Simulation summary

When TiMoSi in P3m1 is calculated with PBEsol, the elastic tensor component C44 is 48.63 GPa, the direction-averaged Drude plasma frequency is 3.827 eV, the intraband plasma energy for polarisation parallel to the basal plane is 3.809 eV, the unscreened plasma frequency along c is 3.862 eV, the (ρλ)_avg over directions is 14.46 10⁻¹⁶ Ω m² and the in-plane ρλ product is 12.85 10⁻¹⁶ Ω m².